DFT results

crystal	symmetry	functional	C_V at 50 K [J/(mol K)]	C_V at 100 K [J/(mol K)]	C_V at 200 K [J/(mol K)]	C_V at 298 K [J/(mol K)]	C_V at 600 K [J/(mol K)]	C_V at 1000 K [J/(mol K)]
Yb2O2S	P-3m1	DFT-r2SCAN	22.5	53.5	91.0	106.5	119.5	123.0